Crystal  Symmetry  Functional  Remark  Net moment per formula unit [μB]
tetragonal Bi2Th3O7Se2  P4/nmm, no. 129  r²SCAN+rVV10  -  0.00
RbTaCO  P4/nmm  r²SCAN  -  0.00
CsSbTeSe  Pm  r²SCAN+rVV10  -  0.00
Ba2NiF6  I4/mmm  AM05+U  other calculations of this phase find no net moment  2.00
monoclinic Ta2ReSeS5  Cm, no. 8  r²SCAN+rVV10  -  0.00
rhombohedral Sn2AsS  R-3m, no. 166  r²SCAN  -  0.00
cubic NaCuTe  P213, no. 198  r²SCAN+rVV10  -  0.00
monoclinic ErZrSbO5  C2/c, no. 15  r²SCAN+rVV10  4f moments left out  0.00
hexagonal YFePt2  P63/mmc, no. 194  r²SCAN  -  3.49
Cs3ZnF5  I4/mcm  r²SCAN  -  0.00
rhombohedral Ge3As2Te6  R-3m, no. 166  vdW-DF3-opt2  -  0.00
Sc2Ta2N  C2/m  r²SCAN  the magnetic order is undecided  0.00
BaRuPtO6  P312  r²SCAN+rVV10  -  2.00
RuGa2  P4/mmm  r²SCAN  -  0.00
rhombohedral ScSbNi2O6  R3, no. 146  HSE06  not the ground state  4.0
hexagonal Y2Ge3O9  P63/m, no. 176  r²SCAN  -  0.00
hexagonal Ti5Ge3  P63/mcm, no. 193  AM05  -  0.00
WCo2  I4/mmm  PBE  other calculations of this phase find no net moment  2.26
triclinic HfTaRh4B4  P1, no. 1  r²SCAN  -  0.00
rhombohedral Ba2FeCd  R3m, no. 160  r²SCAN  -  0.00
cubic PrVO3  Pm-3m, no. 221  PBEsol  another spin order may be lower  2.29
monoclinic HfTa5Ni6Al6  Cm, no. 8  r²SCAN  the magnetic order is undecided  2.96
BaNpMoO6  C2  r²SCAN+U  -  3.00
monoclinic Cu3Co2Pt4  C2/m, no. 12  PBEsol  another spin order may be lower  4.78
tetragonal TiNbCu  P4/nmm, no. 129  r²SCAN  -  0.00
orthorhombic ScNbB2  Amm2, no. 38  PBEsol  -  0.00
ScRhP  P4/nmm  r²SCAN  -  0.00
Ac2Nb2O7  Fd-3m  r²SCAN  -  2.00
monoclinic Co3IrNi2  P2/m, no. 10  optB88-vdW+SOC  another spin order may be lower  6.27
tetragonal YFe11Si  P4/nmm, no. 129  PBEsol  the magnetic order is undecided  20.64
TaCo4Au  F-43m  HSE06  doubtful  6.93
monoclinic Se3Br2  C2/m, no. 12  r²SCAN+D4  -  0.00